* intermetallic Ti2CuAl (space group P3m1, #156): r2SCAN+SOC conventional cell volume 61.71 Å³, number of atoms in the cell 4
* intermetallic YRh2 (space group Fd-3m, #227): r2SCAN0 unit cell volume (24 atoms) 412.8 Å³, volume per atom 17.20 Å³
* Ca4C3H4 (space group C2/m): r2SCAN+rVV10 conventional cell volume 296.1 Å³, number of atoms in the cell 22
* RbYbBr3 (rubidium ytterbium bromide) (space group Pnma, #62): r2SCAN+rVV10 unit cell volume 679.8 Å³, number of formula units Z 4
* Sr3Sb2O6 (space group P-1): DFT-r2SCAN unit cell volume 591.4 Å³, number of atoms in the cell 33
* PuS (plutonium sulfide) (space group Pm-3m, #221): DFT-HSE06 volume of the unit cell (2 atoms) 41.86 Å³
* In2Ga2AlAs5 (indium gallium aluminum arsenide) (space group R3m, #160): DFT-r2SCAN cell volume (hexagonal axes, 30 atoms) 750.9 Å³
* full-Heusler Co2HfSn: DFT-r2SCAN cell volume (16 atoms) 240.8 Å³